r2SCAN + SOC run on orthorhombic Cu3AsS4 [Pmn21] finished: spin splitting ΔEVB = 2 meV, valence-band linear Rashba/Dresselhaus spin-splitting coefficient = 0.15 eV Å, conduction-electron spin splitting = 0.00 meV, linear spin-splitting coefficient of the conduction band = 0.17 eV Å
r2SCAN run on orthorhombic Sc6Mn2In [Immm] finished: 3d orbital population per Sc atom (occupied states) = 1.8, normalized first moment of the occupied Sc 3d projected density of states about EF = -1.15 eV, 3d orbital population per Mn atom (occupied states) = 5.7, normalized first moment of the occupied Mn 3d projected density of states about EF = -2.61 eV, 5s orbital population per In atom (occupied states) = 1.3, normalized first moment of the occupied In 5s projected density of states about EF = -5.83 eV
HSE06 run on monoclinic Sr2Co(BO3)2(001) surface [C2/m], Sr-terminated, with 2 O beneath, from the bulk band edges finished: CBM depth below vacuum = -0.11 eV
r2SCAN run on tetragonal FeIr3 [I4/mmm] finished: site-projected magnetic moment of Fe = 3.22 Bohr magnetons
r2SCAN run on Sr4PBiO [I4mm] (remark: doubtful) finished: hole conductivity effective mass (directional harmonic mean) = 0.360 m_e
r2SCAN+rVV10 with HSE06 band edges run on triclinic SrSbS2F [P-1], sulfur vacancy, 2i site at (0.22, 0.96, 0.19) (remark: further charges may be stable) finished: zero-phonon line (ZPL) for hole capture at q = +1 = 1.32 eV, relaxation energy E_rel (hole capture, initial charge +1) = 1.08 eV, mean phonon energy of the q → q + 1 hole-capture transition with q = +1 = 15 meV, lower limit of the Huang-Rhys parameter for hole capture at q = +1 = 72.0, classical activation energy for non-radiative capture of a hole by the defect with charge +1 = 0.01 eV
r2SCAN run on monoclinic HgSn2ZnTe4 [C2/m] finished: mass density = 7.323 g/cm^3, mean NN distance = 2.974 Å, lattice parameter a = 14.28 Å, cell length b = 4.306 Å, c-axis length = 7.617 Å, angle between the a and c axes of the conventional cell = 100.9 deg
r2SCAN+rVV10 run on monoclinic Rb2Y2NpS6 [C2/m] finished: net magnetic moment μ = 0.00 μB/atom
r2SCAN run on orthorhombic Hf4C2Sb [Cmcm] finished: L* (CIELAB colour) = 71, CIELAB a* = 6, CIELAB b* = 4, C* = 7
PBEsol run on tetragonal Ga4Al2N3As3 [P-4m2] (remark: without LO-TO splitting) finished: top zone-centre optical mode = 534 cm^-1
r2SCAN+rVV10 run on trigonal BS [P-3m1] finished: shortest B–B distance = 1.70 Å, B–S nearest-neighbor distance = 1.95 Å
PBEsol run on tetragonal W2Ag2CuAl3 [P4mm] finished: density of states within about 0.2 eV of the Fermi energy = 0.553 states/eV per atom, arithmetic mean of the Voigt and Reuss shear moduli = 58.96 GPa, modulus of elasticity (Hill average) = 158.0 GPa, elastic stiffness coefficient c11 = 212.9 GPa, elastic stiffness coefficient c12 = 180.0 GPa, elastic stiffness coefficient c13 = 115.3 GPa
r2SCAN + SOC run on orthorhombic CaRh2B2 [Fddd], n-type conduction (remark: The undoped crystal's own electrons and holes change the coefficient by 10 μV/K or more up to 10²¹ per cm³ at 300 K, up to 10²¹ at 600 K and up to 10²¹ at 900 K, and the second set's often at heavier doping and lower temperature too. Those values, of which some even have their sign reversed, hang on the overlap, and on giving electrons and holes the same relaxation time. r2SCAN can close a real gap. HSE06 gives these bands no gap) finished: 300 K Seebeck coefficient when doped to 1e+18 carriers per cubic centimeter = 8 μV K⁻¹, 300 K Seebeck coefficient when doped to 1e+19 carriers per cubic centimeter = 8 μV K⁻¹, 300 K Seebeck coefficient when doped to 1e+20 carriers per cubic centimeter = 7 μV K⁻¹, 300 K Seebeck coefficient when doped to 1e+21 carriers per cubic centimeter = 2 μV K⁻¹
r2SCAN run on tetragonal CaLaIr4Ga4 [P4/mmm] finished: interband part of Im ε(ω) at a photon energy of 0.5 eV = 26, interband part of Im ε(ω) at a photon energy of 0.75 eV = 18, interband part of Im ε(ω) at a photon energy of 1 eV = 20, interband part of Im ε(ω) at a photon energy of 1.25 eV = 33, interband part of Im ε(ω) at a photon energy of 1.5 eV = 27, interband part of Im ε(ω) at a photon energy of 2 eV = 17
r2SCAN run on monoclinic BaRhF5 [C2/c] finished: E(VB) − E(VB−1) = 0.00 eV
HSE06 + SOC run on ZnO/Mg0.125Cd0.0625Zn0.8125O heterojunction (substrate: GaN(10−10)) finished: conduction band offset ΔEc (positive if lower in the first layer) = 0.009 eV, theoretical band gap Eg of the first layer = 2.475 eV, theoretical band gap Eg of the second layer = 2.544 eV
r2SCAN run on orthorhombic Pd3CuGe2 [Ibam] finished: optical reflectivity R at 450 nm = 48 %, optical reflectivity R at 550 nm = 52 %, optical reflectivity R at 633 nm = 59 %, optical reflectivity R at 650 nm = 59 %
r2SCAN+U run on rhombohedral Na2CaCoCl6 [R3] finished: DOS effective mass md* of the conduction band = 10 m_e, effective density of states in the conduction band at room temperature = 8.3e+20 cm⁻³, energy offset of the next same-spin conduction band = 0.57 eV, energy offset to the CBM of the other spin channel = 2.18 eV, effective mass of holes = 6.1 m_e, hole density-of-states effective mass = 9.9 m_e
r2SCAN run on amorphous Ni67Ca16P12W5 (remark: a learned potential made the glass; not converged) finished: Seebeck coefficient α (T = 300 K) = 0.1 μV K⁻¹
r2SCAN+rVV10 with HSE06 band edges run on I-42d CuInS2(101) on Fm-3m BaO(100) finished: valence band offset ΔEv (positive if lower in the substrate) = -0.239 eV, conduction band offset ΔEc (positive if lower in the substrate) = -2.28 eV
r2SCAN run on tetragonal ScMg [P4/nmm] (remark: metallic, and in good metals electrons carry most of the heat) finished: bulk modulus divided by modulus of rigidity = 1.50, longitudinal sound velocity = 6.13 km s⁻¹, transverse speed of sound = 3.65 km s⁻¹, average speed of sound = 4.04 km s⁻¹, Debye temperature = 418 K, glass limit of κ_lat = 0.90 W/m·K
r2SCAN+rVV10 with HSE06 band edges run on Cr(110)/ScPO4(100) interface finished: n-type Schottky barrier = 2.05 eV
r2SCAN + SOC run on HfFeGe [I4/mmm] finished: spin magnetization = 0.63 T
r2SCAN+rVV10 with HSE06 band edges run on Pm-3m VTc(111) on P4/mmm TlAlF4(001) (remark: this method failed a lab check: a barrier's change between two metals on one substrate) finished: n-type Schottky barrier = 1.24 eV, p-type Schottky barrier = 4.03 eV
r2SCAN+rVV10 run on C17H16N4S [P-1] finished: E(VB) − E(VB−1) = 0.01 eV
r2SCAN run on ScTiAu4Ga2 [P4/mmm] finished: Ti quadrupolar coupling magnitude = 0.675 MHz, max. NQR freq. (Ti) = 0.145 MHz
r2SCAN run on Y2RhCu3 [Fmmm] finished: Bader partial charge averaged over Y sites = 1.72 e, Bader partial charge averaged over Rh sites = -1.42 e, Bader partial charge averaged over Cu sites = -0.67 e
r2SCAN run on tetragonal Ti2MoSn(001) surface [P4/mmm], Sn-terminated, with Ti beneath finished: vacuum work function = 4.51 eV
MACE-MPA-0 (machine-learned potential) run on tetragonal RuRh2In3 [P4/mmm] finished: arithmetic mean of the Voigt and Reuss shear moduli = 60.91 GPa, modulus of elasticity (Hill average) = 160.3 GPa, elastic stiffness coefficient c11 = 200.0 GPa, elastic stiffness coefficient c12 = 116.7 GPa, elastic stiffness coefficient c13 = 118.9 GPa, elastic stiffness coefficient c33 = 196.7 GPa
r2SCAN run on orthorhombic V6Cr5Mn [Immm] (remark: metallic, and in good metals electrons carry most of the heat) finished: bulk modulus divided by modulus of rigidity = 2.07, longitudinal sound velocity = 5.64 km s⁻¹, transverse speed of sound = 3.06 km s⁻¹, average speed of sound = 3.42 km s⁻¹, Debye temperature = 436 K, glass limit of κ_lat = 1.2 W/m·K
r2SCAN run on Cu2GaAlS4 [I-42m] (remark: without LO-TO splitting) finished: top zone-centre optical mode = 447 cm^-1
r2SCAN run on monoclinic Na2Tl2MnO6 [C2/m] finished: absolute value of the spin moment μS at the Mn site (SOC included) = 2.56 Bohr magnetons